First-principles data

- In4Se3 [Pnnm]: HSE06 unit cell volume (Z = 4) 808.1 Å³
- ZnPd7 [Fm-3m]: r²SCAN unit cell volume 470.4 Å³, number of formula units Z 4
- L12 trinickel silicide: AM05 unit cell volume (Z = 1) 41.21 Å³
- P4N6O [Pnnm]: r²SCAN+D4 unit cell volume 284.7 Å³, number of formula units Z 2
- ordered Zn2Ge0.5Si0.5O4 [P3m1]: SevenNet-l3i5 (machine-learned potential) unit cell volume 160.0 Å³, number of atoms in the cell 14
- NiCa [Pm-3m]: r²SCAN unit cell volume (2 atoms) 39.66 Å³, volume per atom 19.83 Å³
- wurtzite-derived Mg2SbN3: vdW-DF3-opt1 unit cell volume (24 atoms) 326.8 Å³
- Bi3Tl2LiSe6 [C2/m]: PBE unit cell volume (24 atoms) 692.7 Å³
- BaOI [R-3m]: r²SCAN unit cell volume (hexagonal axes) 541.4 Å³, number of formula units Z 6, volume per atom 30.08 Å³
- Rb2AgVS4 [Fddd]: optB86b-vdW unit cell volume 1752 Å³, number of atoms in the cell 64
- InLi2Ce [P4/mmm]: PET-OMat-S (machine-learned potential) (remark: doubtful: it relaxed to a cell whose proportions differ from the given one's by over 8%) unit cell volume (4 atoms) 89.10 Å³, volume per atom 22.28 Å³
- AuSr3PO2 [P3m1]: r²SCAN unit cell volume (Z = 11) 1666 Å³
- Tc2MnHgO8 [P-3m1]: r²SCAN+U+rVV10 unit cell volume (Z = 1) 219.6 Å³
- Sr2ZnN2 [C2/m]: r²SCAN unit cell volume (20 atoms) 381.9 Å³
- MoZnBa2O6 [Fm-3m]: PBE unit cell volume (40 atoms) 547.3 Å³
- CdAg2SiS4 [I-42m]: r²SCAN unit cell volume 356.3 Å³, number of atoms in the cell 16
- YSc2ZrSb2 [I4mm]: r²SCAN unit cell volume 289.6 Å³, number of atoms in the cell 12, volume per atom 24.13 Å³
- NaTaO3 (sodium tantalum oxide) [R-3]: MACE-MPA-0+D3(BJ) (machine-learned potential) unit cell volume (hexagonal axes, Z = 6) 388.9 Å³
- MnCeK2O4 [P2/c]: r²SCAN+U unit cell volume 247.0 Å³, number of atoms in the cell 16
- ordered Ge0.6Si0.4 [P41212]: r²SCAN+rVV10 unit cell volume (20 atoms) 436.4 Å³
- GaAuTeSe [P4mm]: PBEsol unit cell volume 174.0 Å³, number of atoms in the cell 8, volume per atom 21.75 Å³
- In7Cd15MgCu8BS32 [P1]: r²SCANh unit cell volume 1445 Å³, number of formula units Z 1, volume per atom 22.58 Å³
- Fe2Ba2CsF11 [I4/mmm]: r²SCAN+U unit cell volume 558.4 Å³, number of atoms in the cell 32, volume per atom 17.45 Å³
- SnHgCu2SSe3 [Cm]: LDA unit cell volume 361.3 Å³, number of atoms in the cell 16